monoclinic C$_{2}$H$_{9}$N$_{4}$O$_{4}$P [Cc] | r2SCAN+rVV10 | phosphorus electric field gradient (V$_{zz}$): 4.57 ×10²¹ V/m² | EFG asymmetry (P): 0.29
NaNbO2 [P63/mmc] | r²SCAN | sodium electric field gradient (V$_{zz}$): -1.35 ×10²¹ V/m² | EFG asymmetry (Na): 0.00 | abs(C$_{Q}$) for Na: 3.39 MHz | highest-frequency Na NQR line: 1.69 MHz | niobium electric field gradient (V$_{zz}$): 3.63 ×10²¹ V/m² | EFG asymmetry (Nb): 0.00
K3B6O10Br [R3m] | r²SCAN | potassium electric field gradient (V$_{zz}$): 1.54 ×10²¹ V/m² | EFG asymmetry (K): 0.36 | abs(C$_{Q}$) for K: 2.25 MHz | highest-frequency K NQR line: 1.15 MHz | bromine electric field gradient (V$_{zz}$): -2.58 ×10²¹ V/m² | EFG asymmetry (Br): 0.00
orthorhombic Ga$_{2}$Ag$_{4}$Ba [Cmmm] | r²SCAN | barium electric field gradient (V$_{zz}$): -1.56 ×10²¹ V/m² | EFG asymmetry (Ba): 0.06 | abs(C$_{Q}$) for Ba: 8.89 MHz | highest-frequency Ba NQR line: 4.45 MHz | gallium electric field gradient (V$_{zz}$): -1.20 ×10²¹ V/m² | EFG asymmetry (Ga): 0.19
Au2PdRhSr8 [P2/m] | r²SCAN | rhodium electric field gradient (V$_{zz}$): -1.58 ×10²¹ V/m² | palladium electric field gradient (V$_{zz}$): -2.74 ×10²¹ V/m² | EFG asymmetry (Pd): 0.21 | abs(C$_{Q}$) for Pd: 43.8 MHz | highest-frequency Pd NQR line: 13.0 MHz
Li6IrO6 [R-3] | r²SCAN | lithium electric field gradient (V$_{zz}$): -0.114 ×10²¹ V/m² | abs(C$_{Q}$) for Li: 0.111 MHz | highest-frequency Li NQR line: 0.059 MHz | oxygen electric field gradient (V$_{zz}$): 7.89 ×10²¹ V/m² | EFG asymmetry (O): 0.23
rhombohedral Sn$_{3}$AgK$_{2}$S$_{8}$ [R3m] | r2SCAN+rVV10 | silver electric field gradient (V$_{zz}$): -0.79 ×10²¹ V/m² | EFG asymmetry (Ag): 0.00 | tin electric field gradient (V$_{zz}$): 4.99 ×10²¹ V/m² | EFG asymmetry (Sn): 0.07
tetragonal Co$_{9}$GdSi$_{4}$ [I4/mcm] | r²SCAN | gadolinium electric field gradient (V$_{zz}$): 5.38 ×10²¹ V/m² | EFG asymmetry (Gd): 0.00 | abs(C$_{Q}$) for Gd: 165 MHz | highest-frequency Gd NQR line: 82.7 MHz | silicon electric field gradient (V$_{zz}$): -2.01 ×10²¹ V/m² | EFG asymmetry (Si): 0.65